First-principles data

## GaBNP in P3m1
PBE results
electron effective mass m*: 0.22 m0

## GaRhO3 in R-3
r²SCAN results
enthalpy of formation: -1.4 eV atom⁻¹